{"compound": "a-SiO2/ScO_x/a-HfO2", "method": "r2SCAN meta-GGA", "remark": "a learned potential made the glass", "ΔVT [V]": -0.062, "added thickness [Å]": 2.12, "energy relative to the crystalline oxide, normalised per cation [eV]": 0.262}
{"compound": "a-SiO2/largely crystalline HfO2 with a mixed SrO_x–AlO_x layer (75% Sr, 25% Al)", "method": "r2SCAN meta-GGA", "remark": "a learned potential made the glass", "ΔVT [V]": -0.864, "added thickness [Å]": 2.360, "energy relative to the crystalline oxide, normalised per cation [eV]": -0.850}